Simulation summary

hexagonal Ba₃FeN₃ in P6₃/m | r2SCAN+rVV10 | net moment: 0.00 μB/formula unit
rhombohedral strontium orthovanadate in R3̄m | HSE06 | net moment: 0.00 μB/formula unit
orthorhombic LuCo₂In in Pmma | EV93 (remark: another spin order may be lower) | net moment: 2.72 μB/formula unit
tetragonal RbGaO₂ in I4̄2d | r2SCAN | net moment: 0.00 μB/formula unit
trigonal Ra₂BaCl₆ in P3̄m1 | r2SCAN0 | net moment: 0.00 μB/formula unit
cubic trisodium bismuthide | r2SCAN+rVV10 | net moment: 0.00 μB/formula unit
cubic Mn₃CoSe₄ in P4̄3m | WC (remark: not the ground state) | net moment: 11.85 μB/formula unit
Rb2KCrF6 in Fm-3m | PBE+U | net moment: 3.0 μB/formula unit
orthorhombic LaInSe₃ in Pnma | r2SCAN+rVV10 | net moment: 0.00 μB/formula unit
trigonal EuLaPd₂Sb₂ in P3̄m1 | PBEsol (remark: another spin order may be lower) | net moment: 6.65 μB/formula unit
orthorhombic MgSiN2 in Pna21 | r2SCAN+rVV10 | net moment: 0.00 μB/formula unit
rhombohedral Na₃AmCl₆ in R3 | r2SCAN+rVV10 | net moment: 6.0 μB/formula unit
tetragonal CsCu₂P₄ in I4/mmm | r2SCAN | net moment: 0.00 μB/formula unit
Cd4Te3Se in Pmm2 | r2SCANh | net moment: 0.00 μB/formula unit
rhombohedral Sc₂AsS in R3̄m | r2SCAN+rVV10 | net moment: 0.00 μB/formula unit
cubic TaVRu₂ in Fm3̄m | r2SCAN | net moment: 0.00 μB/formula unit
monoclinic Ca₃BeTiN₄ in C2 | r2SCAN | net moment: 0.00 μB/formula unit
NaFeC2 in Amm2 | r2SCAN | net moment: 3.0 μB/formula unit
orthorhombic IrPdO₄ in Cmmm | PBEsol (remark: another spin order may be lower) | net moment: 0.67 μB/formula unit
orthorhombic AgBi₈Cu₇O₈Se₂S₆ in Pmm2 | r2SCAN+rVV10 | net moment: 0.00 μB/formula unit
monoclinic Na₂YBiS₄ in C2 | r2SCAN+rVV10 | net moment: 0.00 μB/formula unit
cubic MnGa in Pm3̄m | HISS (remark: another spin order may be lower) | net moment: 4.32 μB/formula unit
trigonal cobalt(II) antimonate in P3̄1m | LDA (VWN) (remark: other calculations of this phase find no net moment) | net moment: 3.01 μB/formula unit
cubic ZrOsH₆ in F4̄3m | r2SCAN | net moment: 0.00 μB/formula unit
orthorhombic Zr₂TiCo₆Sn₃ in Immm | PBEsol+SOC (remark: another spin order may be lower) | net moment: 6.06 μB/formula unit
tetragonal Nb₄CoGe in P4/mcc | PBEsol | net moment: 0.00 μB/formula unit
Zr4BN3 in Cmcm | r2SCAN | net moment: 0.00 μB/formula unit
V2B2O5 in P-1 | r2SCAN+U | net moment: 0.00 μB/formula unit
K2Np2PuSe6 in C2/m | r2SCAN+rVV10 | net moment: 12.00 μB/formula unit
cubic Cu₂ZnO₄ in Fd3̄m | LDA | net moment: 2.50 μB/formula unit
tetragonal Sr₃YTi₂O₈ in P4mm | r2SCAN (remark: the magnetic order is undecided) | net moment: 0.57 μB/formula unit
Ta2SiO7 in P-1 | r2SCAN+rVV10 | net moment: 0.00 μB/formula unit